Q: What does r2SCAN meta-GGA give for Mg on Hf's site next to N on O's site in monoclinic HfO2 [P21/c]?
A: The (2+/+) charge transition level above the VBM is 1.15 eV, the (+/0) charge transition level above the VBM is 1.34 eV and the (0/3-) charge transition level above the VBM is 1.75 eV.

Q: What does HSE06 hybrid DFT give for antisite nitrogen on the boron sublattice (N_B) in Al₇BN₈ [Cm, no. 8]?
A: The (-/2-) charge transition level above the VBM is 3.53 eV and the (-/2-) charge transition level below the CBM is 1.52 eV.

Q: What does r2SCAN with HSE06 band edges give for a vacancy on the tin sublattice (v_Sn) in O₈SnSrV₂ [C2/c, no. 15] (remark: further charges may be stable)?
A: The (3+/2+) charge transition level above the VBM is 0.32 eV, the (3+/2+) charge transition level below the CBM is 4.54 eV, the (2+/+) charge transition level above the VBM is 0.73 eV, the (2+/+) charge transition level below the CBM is 4.12 eV, the (+/0) charge transition level above the VBM is 1.41 eV and the (+/0) charge transition level below the CBM is 3.44 eV.

Task: estimate the DD-RSH-CAM result for interstitial hydrogen (Hᵢ) in monoclinic wolframite NbO₄Sc (remark: further charges may be stable).
Answer: (+/0) charge transition level above the VBM 4.91 eV and (+/0) charge transition level below the CBM 1.39 eV

Task: estimate the r2SCAN meta-GGA result for the carbon–niobium complex (C_S–Nb_Mo) in 2H-MoS₂.
Answer: (-/2-) charge transition level above the VBM 0.88 eV

Q: What does r2SCAN+rVV10 with HSE06 band edges give for a magnesium-for-lanthanum substitution (Mg_La) in AgBaLaSSe₂ [Cmcm, no. 63] (remark: further charges may be stable)?
A: The (0/-) charge transition level above the VBM is 0.36 eV and the (0/-) charge transition level below the CBM is 1.95 eV.

Task: estimate the r2SCAN meta-GGA result for the aluminum–magnesium complex (Al_Hf–Mg_Hf) in ordered Hf₀.₅Zr₀.₅O₂ [Pc, no. 7] (an ordered alloy) (remark: the host may rearrange around Al_Hf–Mg_Hf(+1); a lower state of Al_Hf–Mg_Hf(+1) may be missing; the host may rearrange around Al_Hf–Mg_Hf(0)).
Answer: (+/0) charge transition level above the VBM -0.31 eV

Q: What does DD-RSH-CAM give for an oxygen-for-arsenic substitution (O_As) in 2H-AsGa?
A: The (+/-) charge transition level above the VBM is 1.05 eV and the (+/-) charge transition level below the CBM is 0.48 eV.

Q: What does HSE06 hybrid DFT give for O on Bi's site in Ba2CaBi2 [Cmc21] (site 4a at 0 0.18 0.74)?
A: The (+/0) charge transition level above the VBM is 1.09 eV and the (+/0) charge transition level below the CBM is 0.27 eV.

Q: What does r2SCAN with HSE06 band edges give for interstitial H in Ba(OH)Br [Pnma]?
A: The (+/-) charge transition level above the VBM is 4.16 eV and the (+/-) charge transition level below the CBM is 1.59 eV.

Task: estimate the r2SCAN with HSE06 band edges result for an aluminum-for-magnesium substitution (Al_Mg) in MgN₂Zr [I4₁/amd, no. 141].
Answer: (+/0) charge transition level above the VBM 1.59 eV and (+/0) charge transition level below the CBM 0.00 eV

Q: What does HSE06 hybrid DFT give for a silicon-for-boron substitution (Si_B) in AlB₃Ba₃O₉ [R-3, no. 148]?
A: The (+/-) charge transition level above the VBM is 4.85 eV and the (+/-) charge transition level below the CBM is 1.49 eV.